SrLaZn₄ in #191
functional: DFT (r2SCAN)
unscreened plasma energy of free electrons: 3.99 eV
least unscreened plasma energy over polarisations: 2.85 eV
lowest plasmon: 11.71 eV
plasmonic quality −ε1/ε2 at 633 nm: 0.33
sunlight absorbed by an opaque piece: 40 %
daylight through a 10 nm film: 33 %

CuFe2S3 in Pnma, neutral Cu vacancy, 24-atom cell
functional: BEEF-vdW
density of states within about 0.4 eV of the Fermi level: 0.754 states/eV per atom
spin polarisation near the Fermi level: -0.45 %
net spin moment of the cell: 0.159 μB
largest spin moment on one atom: 0.154 μB

BaCd₂O₃ in #164
functional: optPBE-vdW
elastic constant C33: 148.4 GPa
elastic constant C44: 34.76 GPa
Poisson's ratio (Hill average): 0.363
longitudinal speed of sound in a polycrystal: 4.406 km/s
transverse speed of sound in a polycrystal: 2.045 km/s
elastic Debye temperature: 272.3 K

HfTi₂Rh₅ in #55
functional: DFT (r2SCAN)
electrons per atom (filled shells, Hf 5d): 2.9
band centre from the Fermi level (filled shells, Hf 5d): -3.29 eV
electrons per atom (filled shells, Ti 3d): 2.7
band centre from the Fermi level (filled shells, Ti 3d): -2.60 eV
electrons per atom (filled shells, Rh 4d): 8.3
band centre from the Fermi level (filled shells, Rh 4d): -2.93 eV

amorphous Al2O3, interstitial H, mean over sites
functional: DFT (r2SCAN)
remark: the same calculation in HSE06 failed its lab check; a learned potential made the glass
transition level above valence band (+1/0): 4.44 eV
transition level above valence band (0/-1): 1.45 eV
transition level above valence band (+1/-1): 2.95 eV

MgAu₂Sb in #123
functional: DFT (r2SCAN)
field gradient Vzz (Mg): -0.50 ×10²¹ V/m²
field gradient's asymmetry (Mg): 0.04
quadrupole coupling size (Mg): 2.42 MHz
highest NQR line (Mg): 0.727 MHz
field gradient Vzz (Sb): -29.1 ×10²¹ V/m²
field gradient's asymmetry (Sb): 0.03

C₆H₁₂ClNO₂ in #4
functional: r2SCAN+rVV10
hole mass (along b): 4.5 m_e
hole mass (at 11° from [10−1]): 6.0 m_e
hole mass (at 16° from [101]): 23 m_e

Sc₁₁Os₄ in #225
functional: DFT (r2SCAN)
remark: metallic, and in good metals electrons carry most of the heat
bulk over shear modulus: 3.48
longitudinal sound speed: 4.59 km/s
transverse sound speed: 2.09 km/s
mean sound speed: 2.36 km/s
Debye temperature: 260 K
minimum lattice thermal conductivity: 0.67 W/(m K)

PaCoAu in #63
functional: DFT (r2SCAN)
interband ε2 (0.5 eV): 46
interband ε2 (0.75 eV): 37
interband ε2 (1 eV): 40
interband ε2 (1.25 eV): 26
interband ε2 (1.5 eV): 24
interband ε2 (2 eV): 23

CsGdCdSe₃ in #63
functional: r2SCAN+rVV10
elastic constant (C44): 10.0 GPa
elastic constant (C55): 23.2 GPa
elastic constant (C66): 16.1 GPa

CaCdGa₃ in #119
functional: hybrid DFT (HSE06)
remark: without LO-TO splitting
top optical phonon: 248 cm⁻¹

MnAuF6 in C2/c
functional: r2SCAN+U shifted to the HSE06 gap
computed onset above band gap: 0.59 eV
onset of direct absorption at 10 per μm: 2.75 eV
direct absorption at 589 nm: 0.00 per μm
efficiency of an ideal solar cell 0.5 μm thick by direct absorption: 7.8 %

K₂H₂MnOF₅ in #11, P_O center, on 1 of 4 sublattice sites
functional: DFT (r2SCAN)
remark: not the ground state
net spin moment of the cell: 17 μB
largest spin moment on one atom: 3.425 μB

La₄GeBi₂Se in #10
functional: r2SCAN+rVV10
absorption of a small sphere in water (400 to 700 nm): 12 μm²/μm³
absorption of a small sphere in water (700 to 1350 nm): 6.7 μm²/μm³

MgTiO₃ in #2, calculated at 300 K
functional: DFT (r2SCAN)
cubic forces at classical thermal displacements percent of harmonic: 15
four phonon percent of heat carrying phonons scattering: 7
tunnelling percent of conductivity: 3

Cr₂Te₃ (0001) in #163
functional: DFT (r2SCAN)
work function: 4.7 eV

AlH3 in Cmcm, Ge substituting for Al (site 1 of 2), 1 in 18
functional: DFT (PBEsol)
substitution energy: 2.5 eV

Tl₂BiSbTe₄ (0001) in #166
functional: r2SCAN+rVV10
surface energy: 0.3 J/m²

Cs₂SrPuO₄ in #10
functional: r2SCAN+U
sizes of spin moments (with spin-orbit coupling, Pu): 3.39 μB

V₂Te₂O₇F₂ in #2
functional: r2SCAN+U+rVV10
electron mass (at 5° from the normal to the ab plane): 2.0 m_e
electron mass (at 26° from the normal to the bc plane): 2.3 m_e
electron mass (at 26° from b): 3.3 m_e

scandium digermanide (010) on a calcium magnesium nitride (10-11) substrate, lattice match 3
functional: r2SCAN+rVV10 with HSE06 band edges
remark: this method failed a lab check: a barrier's change between two metals on one substrate
electron barrier: 2.51 eV
hole barrier: 0.792 eV

Mg₂B₂O₅ in #14
functional: DFT (r2SCAN)
bulk modulus: 130 GPa

AlBr3 in P21/c
functional: r2SCAN+rVV10
hole mass (at 14° from a): 2.4 m_e
hole mass (along b): 5.4 m_e
hole mass (at 14° from the normal to the ab plane): 6.2 m_e

monoclinic ZrO2 in P21/c, Mg on Zr's site next to Ti on Zr's site
functional: hybrid DFT (HSE06)
remark: the host may rearrange around Mg_Zr–Ti_Zr(+1)
net spin moment (charge +1): 1 μB